Computed values

compound; symmetry; system; method; remark; result
Y4Ge5Si2; P2/m; -; r²SCAN; -; "energy above hull 22 meV/atom; cohesive energy 4.83 eV/atom; states at Fermi level 0.28 per eV per atom; unenhanced Sommerfeld coefficient 7.3 mJ/(mol K²); density 5.61 g/cm³"
Cu6Sn5 alloyed with In at 2 of 10 Sn positions; -; -; r²SCAN; -; "volume change on forming from the elements -6.12 %; heat of formation -0.0522 eV/atom; energy above competing phases -0.0047 eV/atom"
a-Se33Ga30Ge25Te12; -; -; r2SCAN+rVV10; a learned potential made the glass; "vibrational entropy at 300 K 4.65 k_B per atom; zero-point energy 27.3 meV/atom"
LaZn3N3; P6_3/mmc; -; r²SCAN; -; "isochoric heat capacity (50 K) 35.0 J/(mol K); isochoric heat capacity (100 K) 77.7 J/(mol K); isochoric heat capacity (200 K) 125.3 J/(mol K); isochoric heat capacity (298 K) 147.0 J/(mol K); isochoric heat capacity (600 K) 166.6 J/(mol K); isochoric heat capacity (1000 K) 171.5 J/(mol K)"
Ag6TaF12; R-3; -; r²SCAN; -; "isochoric heat capacity (50 K) 179 J/(mol K); isochoric heat capacity (100 K) 296 J/(mol K); isochoric heat capacity (200 K) 391 J/(mol K); isochoric heat capacity (298 K) 429 J/(mol K); isochoric heat capacity (600 K) 460 J/(mol K); isochoric heat capacity (1000 K) 469 J/(mol K)"
B19 TiAu; Pmma; -; r²SCAN; -; "vibrational entropy (50 K) 9.6 J/(mol K); vibrational entropy (100 K) 28.4 J/(mol K); vibrational entropy (200 K) 57.0 J/(mol K); vibrational entropy (298 K) 75.6 J/(mol K); vibrational entropy (600 K) 109.6 J/(mol K); vibrational entropy (1000 K) 135.0 J/(mol K)"
NbV6Mo3; P21/m; -; r²SCAN; -; "energy above hull 41 meV/atom; cohesive energy 5.20 eV/atom; states at Fermi level 0.99 per eV per atom; unenhanced Sommerfeld coefficient 23.3 mJ/(mol K²); density 7.90 g/cm³"
YCu6O8Br; Fm-3m; -; r²SCAN; -; "energy above hull 0.0 meV/atom; cohesive energy 4.48 eV/atom; states at Fermi level 0.11 per eV per atom; unenhanced Sommerfeld coefficient 4.3 mJ/(mol K²); density 5.79 g/cm³"
Mo2RuAl; Immm; -; r²SCAN; -; "energy above hull 65 meV/atom; cohesive energy 5.60 eV/atom; states at Fermi level 0.44 per eV per atom; unenhanced Sommerfeld coefficient 4.16 mJ/(mol K²); density 9.14 g/cm³"
Er5Ge3C; P6_3/mcm; -; r²SCAN; -; "energy above hull 15 meV/atom; states at Fermi level 0.68 per eV per atom; unenhanced Sommerfeld coefficient 14.49 mJ/(mol K²); density 9.13 g/cm³"
Pa2NHSe2; Ibam; -; r²SCAN; -; "energy above hull 14 meV/atom; cohesive energy 5.74 eV/atom; states at Fermi level 0.29 per eV per atom; unenhanced Sommerfeld coefficient 4.08 mJ/(mol K²); density 9.77 g/cm³; formation energy with spin-orbit coupling -1.592 eV/atom"
Ba2CoRhO6; I4/mmm; -; r2SCAN+U; -; "energy above hull 29 meV/atom; states at Fermi level 0.27 per eV per atom; unenhanced Sommerfeld coefficient 6.3 mJ/(mol K²); density 6.89 g/cm³"
VMoIrSi; F-43m; -; r²SCAN; -; "energy above hull 96 meV/atom; cohesive energy 6.04 eV/atom; states at Fermi level 0.24 per eV per atom; unenhanced Sommerfeld coefficient 2.28 mJ/(mol K²); density 11.3 g/cm³; formation energy with spin-orbit coupling -0.509 eV/atom"
amorphous Ta39La33Hf28 oxide; -; -; r2SCAN+rVV10; a learned potential made the glass; "vibrational entropy at 300 K 2.67 k_B per atom; zero-point energy 64.4 meV/atom"
Y3Ni3Ga; Cmcm; -; r²SCAN; -; "energy above hull 10 meV/atom; cohesive energy 4.66 eV/atom; states at Fermi level 0.72 per eV per atom; unenhanced Sommerfeld coefficient 11.83 mJ/(mol K²); density 6.43 g/cm³"
Pd5PtSn4; Immm; -; r²SCAN; -; "energy above hull 93 meV/atom; cohesive energy 4.37 eV/atom; states at Fermi level 0.27 per eV per atom; unenhanced Sommerfeld coefficient 6.4 mJ/(mol K²); density 10.81 g/cm³; formation energy with spin-orbit coupling -0.435 eV/atom"
LiAuF4 (lithium tetrafluoroaurate); C2/c; -; r²SCAN; -; "isochoric heat capacity (50 K) 29.4 J/(mol K); isochoric heat capacity (100 K) 61.2 J/(mol K); isochoric heat capacity (200 K) 103.2 J/(mol K); isochoric heat capacity (298 K) 123.0 J/(mol K); isochoric heat capacity (600 K) 141.6 J/(mol K); isochoric heat capacity (1000 K) 146.4 J/(mol K)"
CuAu-ordered GaAlN2; -; -; r²SCAN; -; "vibrational entropy (50 K) 1.2 J/(mol K); vibrational entropy (100 K) 8.4 J/(mol K); vibrational entropy (200 K) 29.6 J/(mol K); vibrational entropy (298 K) 51.6 J/(mol K); vibrational entropy (600 K) 106.0 J/(mol K); vibrational entropy (1000 K) 153.2 J/(mol K)"
K3SrEu2O6; C2/m; -; r²SCAN; -; "energy above hull 7 meV/atom; cohesive energy 4.54 eV/atom; states at Fermi level 0.34 per eV per atom; unenhanced Sommerfeld coefficient 9.7 mJ/(mol K²); density 4.88 g/cm³"
Fe7Al; Fm-3m; -; PBEsol+DMFT; -; electronic heat capacity coefficient γ 192.96 mJ/(mol K²)
Gd3CuO6; P-1; element: Cu; harmonic phonons (r2SCAN+U, with PBEsol's Born charges); -; "ratio of the lowest phonon gap's upper edge to its lower (1 if there is no gap) by r2SCAN+U 1.02; zero-point energy by r2SCAN+U 58.1 meV per atom; vibrational entropy at 298 K by r2SCAN+U 221 J/(mol K); harmonic heat capacity at 298 K by r2SCAN+U 201 J/(mol K); mean frequency of Cu's vibrations by r2SCAN+U 273 cm⁻¹; mean force constant of Cu by r2SCAN+U 372 N/m"
BaCaMg2Sn2; P-3m1; -; r²SCAN; -; "energy above hull 36 meV/atom; cohesive energy 2.98 eV/atom; states at Fermi level 0.13 per eV per atom; unenhanced Sommerfeld coefficient 1.86 mJ/(mol K²); density 4.24 g/cm³; formation energy with spin-orbit coupling -0.640 eV/atom"
Y3Ni4Zn2; Amm2; element: Zn; PBEsol, harmonic; -; "ratio of the lowest phonon gap's upper edge to its lower (1 if there is no gap) by PBEsol 1.13; zero-point energy by PBEsol 25.8 meV per atom; vibrational entropy at 298 K by PBEsol 333.0 J/(mol K); mean frequency of Zn's vibrations by PBEsol 142 cm⁻¹; mean force constant of Zn by PBEsol 84 N/m; root-mean-square displacement of Zn along one axis at 0 K by PBEsol 0.0453 Å"
ScNi2Zn3; P6/mmm; -; r²SCAN; -; "energy above hull 18 meV/atom; cohesive energy 3.32 eV/atom; states at Fermi level 0.59 per eV per atom; unenhanced Sommerfeld coefficient 8.28 mJ/(mol K²); density 7.03 g/cm³"
Sc3FeIn3Ge2; P-62m; -; r²SCAN; -; "energy above hull 117 meV/atom; cohesive energy 3.98 eV/atom; states at Fermi level 0.46 per eV per atom; unenhanced Sommerfeld coefficient 9.81 mJ/(mol K²); density 6.39 g/cm³"
KSiH3 (silylpotassium); P2_1/m; -; r²SCAN; doubtful; "mean linear thermal expansion coefficient at 300 K 59.31 10⁻⁶/K; mean Grüneisen parameter at 300 K 1.557; heat capacity at constant pressure at 300 K 78.60 J/(mol K); entropy at 298.15 K 97.30 J/(mol K)"
RhRuTe6; P-1; -; r2SCAN+rVV10; -; "energy above hull 93 meV/atom; cohesive energy 3.69 eV/atom; states at Fermi level 0.47 per eV per atom; unenhanced Sommerfeld coefficient 8.80 mJ/(mol K²); density 8.01 g/cm³; formation energy with spin-orbit coupling -0.248 eV/atom"
ScGa2CrSe6; P2_1/m; -; PET-OMat, harmonic, on a structure that the potential relaxed and DFT didn't; -; "ratio of the lowest phonon gap's upper edge to its lower (1 if there is no gap) by a learned potential 1.08; zero-point energy by a learned potential 29.1 meV per atom; vibrational entropy at 298 K by a learned potential 360 J/(mol K)"
C14 Laves phase DyMg2; P63/mmc; -; r2SCAN, quasi-harmonic to first order, at constant pressure, with the electrons' part, if any; -; heat capacity at constant pressure at 300 K by r2SCAN 74.1 J/(mol K)
WNi12In3; P4/mmm; -; r²SCAN; -; "energy above hull 38 meV/atom; cohesive energy 4.50 eV/atom; states at Fermi level 0.41 per eV per atom; unenhanced Sommerfeld coefficient 15.7 mJ/(mol K²); density 10.37 g/cm³; formation energy with spin-orbit coupling -0.065 eV/atom"
Co5Al4Si; P4/mmm; -; PBEsol+DMFT; -; electronic heat capacity coefficient γ 23.87 mJ/(mol K²)
C8H4Cl2S8; C2/m; -; r2SCAN+rVV10; -; "energy above hull 257 meV/atom; cohesive energy 4.35 eV/atom; states at Fermi level 0.07 per eV per atom; unenhanced Sommerfeld coefficient 4.0 mJ/(mol K²); density 2.10 g/cm³"